DFT results

r2SCAN with spin–orbit coupling gives hexagonal hafnium cobalt phosphide (Hf2CoP2) (P63/mmc, #194) an orbital magnetic moment of cobalt with spins along [120] of 0.063 μB.

As measured, HgF (I4/mmm) has a formation enthalpy of -246.2 kJ/mol (298 K). r2SCAN+D4 gives tetragonal HgF (mercurous fluoride) (I4/mmm, #139) (remark: doubtful: it includes the strain energy of another functional's geometry) an enthalpy of formation of -1.4 eV per atom.